Simulation summary

We ran r²SCAN on Al 2p core-level photoemission in La<sub>3</sub>AlS<sub>6</sub> (lanthanum aluminum sulfide) [Cmc2<sub>1</sub>] (reference: aluminium, in space group 225) and found that its BE relative to the VBM is 72.81 eV, its core-level shift is 0.11 eV, its ΔBE (initial-state contribution) is -1.09 eV and its final-state contribution to the core-level shift is 1.20 eV.
When W 4f core-level photoemission in 2H-tungsten diselenide (reference: tungsten, in space group 229) is calculated with r²SCAN, the BE relative to the VBM is 31.86 eV, the core-level shift is 0.46 eV, the ΔBE (initial-state contribution) is 0.35 eV and the final-state contribution to the core-level shift is 0.11 eV.
When Br 3d5/2 core-level photoemission in Ba2 Br1 H3 [P-3m1] is calculated with HSE, the BE relative to the VBM is 68.64 eV.
When Zr 3d core-level photoemission in ZrMo<sub>2</sub>O<sub>8</sub> (zirconium molybdate) [C2/m] (reference: zirconium, in space group 194) is calculated with r²SCAN, the BE relative to the VBM is 179.63 eV, the core-level shift is 0.83 eV, the ΔBE (initial-state contribution) is -1.30 eV and the final-state contribution to the core-level shift is 2.13 eV.